compound; space group; method; remark; result
BaRu3O6; #160; GGA-PBEsol; doubtful: the cell's symmetry or starting geometry may have kept it from a lower structure; "unit cell volume (hexagonal axes) 511.9 Å³; number of formula units Z 3; volume per atom 17.06 Å³"
Ta3In; #65; PET-OMat-S (machine-learned potential); -; "cell volume V 153.8 Å³; number of atoms in the cell 8"